Na₄MgNi₄O₁₀ (P1, #1); r2SCAN+U; E_form: -1.46 eV per atom
Mo₈Cr (I4/mmm, #139); r2SCAN+rVV10; E_form: 0.06 eV per atom
MgRh8 (I4/mmm); r2SCAN meta-GGA; E_form: -0.06 eV per atom
Ni4Si3 (Pmc21); r2SCAN meta-GGA; E_form: -0.48 eV per atom